r2SCAN+U run on orthorhombic EuCrO3 finished: site moments (Eu) = 6.07 μB
r2SCAN+rVV10 run on Tl2Ce2MnSe6 (thallium cerium manganese selenide) (space group C2/m, monoclinic) finished: site moments (Ce) = 0.19 μB, site moments (Mn) = 4.36 μB
DFT (r2SCAN) run on Sc-Mn-Ni compound Sc2MnNi3 (space group P6_3/mmc, hexagonal) finished: site moments (Sc) = -0.25 μB, site moments (Mn) = 3.32 μB, site moments (Ni) = 0.40 μB
r2SCAN+U run on RbFeSbF6 (space group P1, triclinic) finished: site moments (Fe) = 3.36 μB
r2SCAN+rVV10 run on CsMnUTe3 (cesium manganese uranium telluride) (space group Cmcm, orthorhombic) finished: site moments (Mn) = 4.25 μB, site moments (U) = -2.59 μB
DFT (r2SCAN) run on CsPdPu2S4 (cesium palladium plutonium sulfide) (space group Cmcm, orthorhombic) finished: site moments (Pd) = -0.35 μB, site moments (Pu) = 4.62 μB
r2SCAN+U run on MnRhTiO6 (manganese rhodium titanium oxide) (space group P-31c, trigonal) finished: site moments (Mn) = 2.72 μB, site moments (Rh) = -0.43 μB, site moments (Ti) = 0.06 μB, site moments (O) = -0.11 μB
r2SCAN+U run on KCuP3O9 (space group P1, triclinic) finished: site moments (Cu) = 0.80 μB
DFT (r2SCAN) run on Na3In3IrO8 (space group R-3m) finished: site moments (Ir) = 0.51 μB
DFT (r2SCAN) run on TlNiMnSe3 (space group P21/m) finished: site moments (Ni) = -1.00 μB, site moments (Mn) = 3.75 μB
DFT (r2SCAN) run on ZrFe4B2 (zirconium iron boride) (space group P4_2/mnm, tetragonal) finished: site moments (Zr) = -0.22 μB, site moments (Fe) = 2.32 μB, site moments (B) = -0.13 μB
r2SCAN+U run on SrAg3Co4O12 (strontium silver cobalt oxide) (space group Im-3, cubic) finished: site moments (Co) = 1.87 μB, site moments (O) = -0.08 μB
DFT (r2SCAN) run on YCo4Sn4Ge2 (yttrium cobalt tin germanide) (space group I-42m, tetragonal) finished: site moments (Co) = 0.39 μB
r2SCAN+rVV10 run on Rb6AgCl8 (rubidium silver chloride) (space group R-3, rhombohedral) finished: site moments (Ag) = 0.37 μB
DFT (r2SCAN) run on V-Mo-Zn compound VMoZn4 (space group F-43m, cubic) finished: site moments (V) = -1.75 μB, site moments (Mo) = 1.53 μB
r2SCAN+U run on RbCeCl4 (rubidium cerium chloride) (space group Pnma, orthorhombic) finished: site moments (Ce) = 0.99 μB
DFT (r2SCAN) run on CoPdPt4 (space group P4/mmm) finished: site moments (Co) = 2.27 μB, site moments (Pd) = 0.31 μB
r2SCAN+U run on CrTa3(PO4)6 (space group R3, rhombohedral) finished: site moments (Cr) = 2.43 μB
r2SCAN+U run on RbNa2CeCl6 (rubidium sodium cerium chloride) (space group R3, rhombohedral) finished: site moments (Ce) = 0.99 μB
DFT (r2SCAN) run on Na6HgF12 (sodium mercury fluoride) (space group R-3, rhombohedral) finished: site moments (Hg) = 0.57 μB